Simulation summary

At the DFT-PBEsol level, Ti3InH (P63/mmc) shows a density ρ of 6.10 g/cm^3 and a DOS at the Fermi level of 0.91 per eV per atom.
According to r2SCAN+rVV10, BaCdSn2Se6 (P1, #1) has a density ρ of 5.32 g/cm^3, an E_hull (compound itself excluded from the hull) of 55 meV/atom and an atomisation energy per atom of 3.54 eV per atom.